First-principles data

formula & space group & theory & result \\
\hline
SrFeTeO6 & P-31c & r2SCAN+U & μ_0M_s 0.38 T \\
MgPt5Ge & P4/mmm & DFT-r2SCAN & 450 nm reflectance 65 %; 550 nm reflectance 61 %; 633 nm reflectance 59 %; 650 nm reflectance 60 % \\